First-principles data

With DFT (PBEsol), we obtain for CdMgTe₂ (No. 122) a conventional cell volume of 540.6 Å³ and a number of formula units Z of 4.
With PET-MAD-S 1.6+D3(BJ) (machine-learned potential), we obtain for ISSb (No. 62) a cell volume V of 359.6 Å³ and a number of formula units Z of 4.
Calculations on NTi₂ (No. 164) with DFT (PBEsol) yield a unit-cell volume of 36.26 Å³ and a number of formula units Z of 1.
With r2SCAN meta-GGA, we obtain for Dy3Ni7B2 (P63/mmc) a unit cell volume (24 atoms) of 311.0 Å³.
Calculations on RaPtBr3Cl3 (Cm) with r2SCAN meta-GGA yield a volume of the unit cell of 479.5 Å³, a number of formula units Z of 2 and a volume per atom of 29.97 Å³.
With PET-OMat-S (machine-learned potential), we obtain for Ag₃InSb₂ (No. 139) a volume of the conventional unit cell (Z = 2) of 293.8 Å³ and a volume per atom of 24.48 Å³.
Calculations on Rb2CoPu3O12 (P-1) with r2SCAN+U yield a cell volume V (18 atoms) of 285.1 Å³.
Calculations on Fe₆NSc₂ (No. 123) with PET-OMat-S (machine-learned potential) yield a cell volume (Z = 1) of 109.7 Å³.
With PET-OMat-S (machine-learned potential), we obtain for Bi2RuFeO6 (R3) a unit-cell volume (hexagonal axes) of 396.8 Å³ and a number of atoms in the cell of 30.
Calculations on Ge₃SiTa₈ (No. 89) with HSE06 hybrid DFT yield a cell volume V of 198.4 Å³, a number of formula units Z of 1 and a volume per atom of 16.53 Å³.
With PET-OMAD-S (machine-learned potential), we obtain for CsCl-type MgPd a volume of the conventional unit cell (2 atoms) of 31.07 Å³.
Calculations on 3R-WS2 (R3m) with MACE-MPA-0+D3(BJ) (machine-learned potential) yield a unit cell volume (hexagonal axes) of 159.1 Å³, a number of atoms in the cell of 9 and a volume per atom of 17.67 Å³.
With r2SCAN+D4, we obtain for α-tetrathiafulvalene (C₆H₄S₄) (No. 14) a cell volume (Z = 2) of 383.9 Å³.
Calculations on C₂Co₁₁NiZn₄ (No. 107) with SevenNet-0 (machine-learned potential) yield a unit cell volume of 396.0 Å³, a number of formula units Z of 2 and a volume per atom of 11.00 Å³.
With HSE06+D3, we obtain for 1T-GeS₂ (No. 164) a cell volume of 56.19 Å³ and a number of formula units Z of 1.
With r2SCAN meta-GGA, we obtain for Si₃Sr₂ (No. 63) a volume of the conventional unit cell (Z = 4) of 492.0 Å³.
Calculations on LiC6 (P6/mmm) with PET-OMat-S (machine-learned potential) yield a unit cell volume of 60.72 Å³, a number of formula units Z of 1 and a volume per atom of 8.675 Å³.
Calculations on AlCo₃ (No. 225) with MACE-MPA-0 (machine-learned potential) yield a cell volume V (16 atoms) of 184.3 Å³ and a volume per atom of 11.52 Å³.
With DFT (PBEsol), we obtain for Au₂CuNiTi₂Zn₂ (No. 115) a conventional cell volume (Z = 1) of 114.4 Å³ and a volume per atom of 14.30 Å³.
Calculations on CaCrO₆Te (No. 163) with r2SCAN meta-GGA yield a unit cell volume of 225.5 Å³, a number of atoms in the cell of 18 and a volume per atom of 12.53 Å³.
With PET-OMAD-S (machine-learned potential), we obtain for GeSi₅ (No. 44) a unit cell volume of 244.9 Å³ and a number of formula units Z of 2.
Calculations on rock-salt FNa (No. 225) with DFT (PBEsol) yield a conventional cell volume of 99.41 Å³ and a number of atoms in the cell of 8.
Calculations on ZrFeAl5 (P4/mmm) with r2SCAN meta-GGA yield a unit-cell volume (7 atoms) of 113.4 Å³ and a volume per atom of 16.20 Å³.
Calculations on CHf₂Si (No. 59) with DFT (PBE) yield a unit-cell volume (Z = 2) of 126.3 Å³.
With Stillinger-Weber (force field), we obtain for Hg₂SSe (No. 8) a conventional cell volume of 638.0 Å³ and a number of atoms in the cell of 24.
Calculations on Bi₂P₂TiZr₃ (No. 156) with DFT (PBEsol) yield a unit cell volume (8 atoms) of 164.3 Å³ and a volume per atom of 20.54 Å³.
With DFT (PBE), we obtain for AlCo₃FeSi (No. 71) a unit cell volume of 271.2 Å³ and a number of formula units Z of 4.
With HSE06 hybrid DFT, we obtain for MoPtRhW (No. 47) a volume of the conventional unit cell of 58.65 Å³ and a number of formula units Z of 1.
With PET-OMAD-S (machine-learned potential), we obtain for AgGaSe₃Zn (No. 1) a volume of the unit cell (6 atoms) of 142.1 Å³ and a volume per atom of 23.69 Å³.
With r2SCAN meta-GGA, we obtain for HfScTi₆ (No. 38) a cell volume (16 atoms) of 299.1 Å³.
Calculations on Hg₂STe₃Zn₂ (No. 8) with r2SCAN+D4 yield a unit cell volume of 465.6 Å³ and a number of formula units Z of 2.
With optB88-vdW, we obtain for AgCa₂In (No. 123) a unit cell volume of 107.1 Å³, a number of formula units Z of 1 and a volume per atom of 26.77 Å³.